Calculations on ZnNiP (space group I4/mmm) with r²SCAN yield a resistivity times mean free path, ρλ (along c) of 42.35 10⁻¹⁶ Ω m².
Calculations on AgCuBi (space group I4/mmm, No. 139) (on the lattice of AgCuSn) with HSE06 yield a density of states within about 0.2 eV of the Fermi level of 0.330 states/eV per atom.
With r²SCAN+rVV10, we obtain for InGaBi2 (space group I-42d) a shear modulus of 20.3 GPa, a Young's modulus of 52.5 GPa, a Poisson ratio of 0.29, a density of 7.25 g/cm³, a hydrostatic bulk modulus of 41.5 GPa and a universal anisotropy index of 0.64.
Calculations on VAl4 (space group Im-3m, No. 229) with mBEEF yield a net magnetic moment of 0.19 μB/atom.
With r²SCAN+rVV10 with HSE06 band edges, we obtain for the TiN(100) (Fm-3m)/CaF2(110) (Fm-3m) contact (remark: this method failed a lab check: a barrier's change between two metals on one substrate) an electron barrier of 2.26 eV and a hole barrier of 7.23 eV.
Calculations on Sr16Bi7PdSc7HfO48 (space group P-1, No. 2) with r²SCANh yield a calculated band gap of 2.44 eV.
Calculations on ordered LiMg0.5Cd0.5Sb (space group P-4m2, No. 115) with r²SCAN yield a mean lattice thermal conductivity at 300 K of 3.625 W/(m K), a lattice thermal conductivity across the c axis at 300 K of 3.977 W/(m K), a lattice thermal conductivity along the c axis at 300 K of 2.923 W/(m K) and a mean lattice thermal conductivity at 300 K with a single isotope of each element of 3.682 W/(m K).
Calculations on Sc4GaAsSe2 (space group P2/m, No. 10) with r²SCAN yield an elastic constant (C46) of 19.4 GPa.
With r²SCAN, we obtain for CoIr6Zn (space group C2/m, No. 12) a states at the Fermi level of 0.65 per eV per atom.
Calculations on Hf3Si (space group Pm-3m, No. 221) with HSE06 yield a calculated band gap of 0.00 eV.
With DD-r²SCANH, we obtain for NSe (space group P2_1/c, No. 14) a calculated band gap of 1.74 eV.
With PBEsol, we obtain for CdHgZn4O6 (space group P3m1, No. 156) a volume of 13.3 Å³/atom.
Calculations on alpha-Sr2V2O7 (space group P-1) with HSE06 (remark: without LO-TO splitting) yield a highest zone-center phonon frequency of 978 cm-1.
Calculations on the silicon vacancy in ordered CdSiAs0.5P1.5 (space group C2, No. 5) with r²SCAN with HSE06 band edges (remark: further charges may be stable) yield a transition level above valence band (+2/+1) of 0.51 eV, a transition level below conduction band (+2/+1) of 1.40 eV, a transition level above valence band (+1/0) of 0.65 eV, a transition level below conduction band (+1/0) of 1.26 eV, a transition level above valence band (0/-2) of 1.50 eV and a transition level below conduction band (0/-2) of 0.41 eV.
Calculations on YScAg4 (space group P4/mmm, No. 123) with LDA yield a density of states within about 0.2 eV of the Fermi level of 0.455 states/eV per atom.
With PBEsol, we obtain for Lu3CuO6 (space group P-1) (+1.5% uniaxial strain along [010]) (remark: doubtful) a hole mass (harmonic mean over directions) of 1.286 m_e.